DFT results

[r2SCAN meta-GGA] Be1 N4 Sr1 Zr2 in Cmcm, #63: energy above hull = 0.0 meV/atom, cohesive energy = 6.20 eV/atom, density = 5.67 g/cm³
[r2SCAN+U] SrFeSn(PO4)3 in R-3: energy above hull = 6 meV/atom, density = 3.84 g/cm³, formation energy with spin-orbit coupling = -2.509 eV/atom
[r2SCAN+U] LaCrSeO6 in P-31c: energy above hull = 52 meV/atom, density = 5.39 g/cm³
[r2SCAN meta-GGA] Bi1 S3 Sc1 in R3c, #161: energy above hull = 38 meV/atom, cohesive energy = 4.31 eV/atom, density = 4.84 g/cm³, formation energy with spin-orbit coupling = -1.204 eV/atom
[r2SCAN+rVV10] Cs1 Gd2 Rb1 S4 in P-6m2, #187: energy above hull = 0.0 meV/atom, cohesive energy = 4.95 eV/atom, density = 4.84 g/cm³
[r2SCAN+rVV10] Sr2Ge2Se5 in P21/c: energy above hull = 0.0 meV/atom, cohesive energy = 4.09 eV/atom, density = 4.98 g/cm³; vs experiment: density 4.992 g/cm³ (monoclinic, calculated from lattice parameters)
[r2SCAN+rVV10] Na3 Nd1 Sc2 Te6 in C2/m, #12 (remark: 4f levels left out): energy above hull = 12 meV/atom, density = 4.94 g/cm³, formation energy with spin-orbit coupling = -1.441 eV/atom
[r2SCAN+rVV10] Bi1 Br2 O2 Y1 in P4mm, #99: energy above hull = 18 meV/atom, cohesive energy = 4.87 eV/atom, density = 6.66 g/cm³, formation energy with spin-orbit coupling = -2.197 eV/atom